intermetallic Mg₃Ga₁₃ [Amm2] by DFT-r2SCAN => occupation n_4s per Ga atom 1.3, band center ε_4s − E_F of occupied Ga states -5.45 eV, occupation n_4p per Ga atom 2.0, band center ε_4p − E_F of occupied Ga states -4.10 eV
As₁₈Ge₁₇Sb₉Se₅₆ glass by r²SCAN with HSE06's shift (remark: a learned potential made the glass) => index of refraction (n) for 1550 nm light 2.879
SrAgTeI [R3̄m] by r²SCAN+rVV10 => occupation n_4d per Ag atom 9.9, silver 4d band centre (filled states only, valence band top at zero) -3.69 eV, occupation n_5s per Te atom 1.8, tellurium 5s band centre (filled states only, valence band top at zero) -10.81 eV, occupation n_5p per Te atom 5.1, tellurium 5p band centre (filled states only, valence band top at zero) -2.22 eV
LaMgAuSi₂ (lanthanum magnesium gold silicide) [I4̄m2] by DFT-r2SCAN => calculated band gap including spin-orbit coupling 0.00 eV
Cs₂NaNiPd₂RhTe₆ [C2/m], temperature: 300, bands: hse06, carriers: holes, doping: 19 by perturbation theory (r²SCAN) => electronic relative permittivity ε_el provided to AMSET 11.8
intermetallic Y₃Ir₂AuIn₃ [P6̄2m] by DFT-r2SCAN => imaginary part of the interband dielectric function at 0.5 eV 42, imaginary part of the interband dielectric function at 0.75 eV 27, imaginary part of the interband dielectric function at 1 eV 30, imaginary part of the interband dielectric function at 1.25 eV 25, imaginary part of the interband dielectric function at 1.5 eV 25, imaginary part of the interband dielectric function at 2 eV 17
Y₃Ir₇B₂ (yttrium iridium boride) [R3̄m] by DFT-r2SCAN => Y 4d projected DOS at the Fermi level (states/eV per Y atom) 0.60, Ir 5d projected DOS at the Fermi level (states/eV per Ir atom) 0.91, B 2p projected DOS at the Fermi level (states/eV per B atom) 0.36
LaYGeS [R3m] by r²SCAN+rVV10 => occupation n_4p per Ge atom 3.1, band center ε_4p − E_F of occupied Ge states -1.10 eV, occupation n_3p per S atom 4.7, band center ε_3p − E_F of occupied S states -4.07 eV
Sc4RuCu2Ga [R-3m] by SevenNet-0 (machine-learned potential) => G_H 22.95 GPa, isotropic Young's modulus in the Voigt–Reuss–Hill (VRH) scheme 63.97 GPa, elastic modulus C11 132.7 GPa, elastic modulus C12 86.55 GPa, elastic modulus C13 81.08 GPa, elastic modulus C33 142.1 GPa
Ba₄Ti₁₁O₂₆ (barium titanium oxide) [P1] by DFT-r2SCAN => mean Bader effective charge Q_B of Ba 1.65 e, mean Bader effective charge Q_B of Ti 2.30 e, mean Bader effective charge Q_B of O -1.23 e
intermetallic Pd₅AuGa₆ [Cmmm] by DFT-r2SCAN => maximum ρλ over the transport axes 11.6 ×10⁻¹⁶ Ω m²
cubic Sc₂O₃, Si_O defect, 1 in every 24 substituted by DFT-HSE06 => calculated largest energy gap near the Fermi level 2.587 eV, calculated highest occupied to lowest unoccupied eigenvalue gap 2.295 eV [measured: undoped Sc2O3 (Ia-3): band gap = 5.7 eV]
PtP2O6F2 [P-3] by r²SCAN+rVV10 => rms atomic displacement of platinum per Cartesian direction at 0 K 0.027 Å, rms atomic displacement of phosphorus per Cartesian direction at 0 K 0.040 Å, rms atomic displacement of oxygen per Cartesian direction at 0 K 0.057 Å, rms atomic displacement of fluorine per Cartesian direction at 0 K 0.063 Å
intermetallic YFe₂Co₂ [I4/mmm] by DFT-r2SCAN => NN Co–Co separation 2.27 Å, minimum Fe–Co interatomic distance 2.36 Å, minimum Y–Co interatomic distance 3.00 Å
Ba5P5I3 [C2/m] by r²SCAN+rVV10 => imaginary part of the interband dielectric function at 3 eV 3.5, imaginary part of the interband dielectric function at 5 eV 5.9
LiCrBr4 [P2/m], at 300 K by r²SCAN+U+rVV10 => lattice thermal conductivity along the a axis within a single 100 nm grain 0.55 W/m·K, single-grain lattice thermal conductivity κ_l (b axis, 100 nm grain) 4.3 W/m·K, lattice thermal conductivity along the c axis within a single 100 nm grain 1.7 W/m·K